Formula; Symmetry; Method; Theoretical bandgap energy [eV]
Li4Ba3Sb4; Immm; r2SCAN; 0.00